{"compound": "Eu2O2Te", "space_group": "I4/mmm", "method": "r²SCAN", "energy width ΔE of the hyperbolic window [eV]": 0.61, "mean imaginary part of the interband dielectric function from 800 to 2500 nm": 5.8}
{"compound": "CaIrZnSn", "space_group": "C2/m", "method": "r²SCAN", "energy width ΔE of the hyperbolic window [eV]": 0.00, "mean imaginary part of the interband dielectric function from 800 to 2500 nm": 28}
{"compound": "Ca4Pd3Ag", "space_group": "Pmm2", "method": "r²SCAN", "energy width ΔE of the hyperbolic window [eV]": 0.00, "mean imaginary part of the interband dielectric function from 800 to 2500 nm": 25}
{"compound": "CaYPdGa", "space_group": "Amm2", "method": "r²SCAN", "energy width ΔE of the hyperbolic window [eV]": 0.00, "mean imaginary part of the interband dielectric function from 800 to 2500 nm": 38}